Calculated properties

| crystal | symmetry | theory | volume of the conventional unit cell [Å³] | number of formula units Z |
|---|---|---|---|---|
| MgGeNP | No. 156 | PET-OMAD-S+D3(BJ) (machine-learned potential) | 64.88 | 1 |